Computed values

Q: What does r2SCAN+rVV10 give for Y₂Ag₂USe₆ (P1̄)?
A: The magnetisation is 0.079 T.

Task: estimate the r²SCAN result for Hf2Co12P7 (P-6).
Answer: magnetisation 0.35 T and spin polarisation at Fermi level 37 %

Task: estimate the r²SCAN result for EuHfSi₂O₇ (C2).
Answer: magnetisation 0.58 T

Q: What does r2SCAN+U give for K₂Fe(SO₄)₂·6H₂O (P2₁/c)?
A: The magnetisation is 0.14 T.